LiBaRh$_{4}$ intermetallic (space group P$\bar{6}$m2) was studied in r2SCAN meta-GGA, where its magnetic moment per formula unit equals 0.00 μB.